Computed values

ordered Ga₀.₇₅Al₀.₂₅P₀.₇₅As₀.₂₅ (Cm) by PET-OMat-S (machine-learned potential) => cell volume 344.6 Å³, number of atoms in the cell 16